{"formula": "CoPt (001) [P4/mmm] covered by Pt (100) [Fm-3m]", "xc": "r²SCAN+rVV10", "ideal work of separation [J/m²]": 5.93, "shortest distance across the interface [Å]": 2.61, "contact potential difference [eV]": 1.45}
{"formula": "Rb2CaTa2O7 (rubidium calcium tantalum oxide)", "sg": "I4/mmm", "xc": "HSE06 hybrid DFT", "calculated electronic band gap [eV]": 3.59}
{"formula": "Zr-Cu-Zn compound ZrCu2Zn", "sg": "Fm-3m", "xc": "r2SCAN meta-GGA", "mean atoms-in-molecules (AIM) charge on Zr [e]": 1.51, "mean atoms-in-molecules (AIM) charge on Cu [e]": -0.69, "mean atoms-in-molecules (AIM) charge on Zn [e]": -0.13}
{"formula": "Ca2Cl2S", "sg": "P-3m1", "xc": "HSE06+D3(BJ)", "calculated electronic band gap [eV]": 4.80}
{"formula": "Tl3MgHg2F9 (thallium magnesium mercury fluoride)", "sg": "P-3m1", "xc": "r2SCAN meta-GGA", "energy above the convex hull [meV atom⁻¹]": 27, "E_coh [eV/atom]": 3.29, "ρ_calc [g cm⁻³]": 8.11, "formation energy E_f calculated with spin–orbit coupling (SOC) [eV/atom]": -2.124}
{"formula": "ordered CdSnP1.5Sb0.5", "sg": "C2", "case": "+4.5% biaxial strain in the (010) plane", "xc": "PET-OMat-S (machine-learned potential)", "softest optical mode frequency at q = 0 (negative if unstable) [1/cm]": 48.75}
{"formula": "HfO2 (hafnium oxide)", "sg": "P4/nbm", "xc": "DFT (PBEsol)", "formation energy from the elements [eV/atom]": -3.51, "measured": "HfO2 (phase not stated): formation enthalpy -1140 kJ/mol (298 K)"}
{"formula": "C18H24CdN10O6", "sg": "P-1", "xc": "r²SCAN+rVV10", "volume [Å³/atom]": 9.1}